formula, space group, case, functional, remark, result
LiLaAg2P2, -, "(10-10) surface slab, about 15 Å thick, orientation given in the ordered crystal's axes, with gold in place of the outermost silver", PBEsol, doubtful: the gap is so narrow that the bands may be crossed or inverted, calculated band gap 0.14 eV
Cs2Ag2Se3, No. 15, -, r²SCAN+rVV10, -, mean Bader basin volume (Cs) 37.3 Å³; mean Bader basin volume (Ag) 24.1 Å³; mean Bader basin volume (Se) 31.7 Å³